First-principles data

crystal	symmetry	method	Eliashberg coupling constant λ	relative contribution of the three lowest phonon branches to λ [%]	superconducting transition temperature [K]	T_c^aniso [K]	γ (with electron-phonon mass enhancement) [mJ/(K² mol of formula units)]	sum of the spin-up and spin-down DOS at the Fermi energy [per eV per atom]
CaBe13	Fm-3c	r²SCAN	0.19	4	0.00	0.00	4.1	0.10
WPt	Pmma, no. 51	r²SCAN	0.34	28	0.00	0.17	3.7	0.59